First-principles data

Calculations on Li2Ni2PdO6 (C2/m) with HSE06 yield a max abs(m) in Ni atomic spheres of 0.89 μB and a max abs(m) in O atomic spheres of 0.11 μB.
With r2SCAN, we obtain for La2YIn9 (P4/mmm, No. 123) a volume-normalized absorption cross section of a small nanosphere in water (400–700 nm) of 15 μm²/μm³ and a volume-normalized absorption cross section of a small nanosphere in water (700–1350 nm) of 3.4 μm²/μm³.
With r2SCAN, we obtain for Ca2SnO4 (Pbam, No. 55) a crystal density of 4.79 g/cc, a formation energy with respect to competing phases of -26 meV/atom and a cohesive energy of 5.42 eV atom⁻¹.
Calculations on ordered HfGa0.5Al1.5 (R-3m, No. 166) with r2SCAN yield an Al 3p PDOS per atom integrated over occupied states of 2.2 and a mean energy of the filled aluminum 3p states measured from the Fermi level of -4.26 eV.
Calculations on ordered Mg0.2Zn0.8Se (P3m1, No. 156) with r2SCAN yield a ΔH_f of -1.0 eV atom⁻¹.
Calculations on C16H6N4O4 (P21, No. 4) with r²SCAN+rVV10 yield a VB1–VB2 splitting of 0.00 eV.
Calculations on Zr2Ni3 (Cmce, No. 64) with r2SCAN yield a CIELAB lightness of 83, an a* coordinate in CIELAB color space of 0.00, a b* value of 5 and a chroma in the CIE L*a*b* colour space of 5.
Calculations on Ba3Cr2S6 (R-3c, No. 167) (at 300 K) with r2SCAN yield a cutoff frequency for 50% of the phonon heat transport in 100 nm grains of 58 1/cm and a cutoff frequency for 90% of the phonon heat transport in 100 nm grains of 206 1/cm.